DFT results

| Crystal | Space group | Theory | Result |
|---|---|---|---|
| cubic CaO(100)/monoclinic AlGa3N4(010) [wurtzite (11-20)] interface | - | r2SCAN+rVV10 with HSE06 band edges | valence band step from AlGa3N4 to CaO -0.532 eV; conduction band step from AlGa3N4 to CaO 1.05 eV |
| tetragonal Sc5Bi4Se | I4/mmm, no. 139 | optPBE-vdW | N(E) within ~0.2 eV of E_F 0.320 states/eV per atom |
| orthorhombic Ba2Mg5Zn5 | Pmmm, no. 47 | r2SCAN | plasma frequency along the a axis 5.8 eV; b-axis plasma energy 3.7 eV; c-axis plasma frequency 3.8 eV |
| Sc2NpPuO8 | Cmmm | r2SCAN+U | local magnetic moment on Np 1.11 Bohr magnetons; local magnetic moment on Pu 3.47 Bohr magnetons |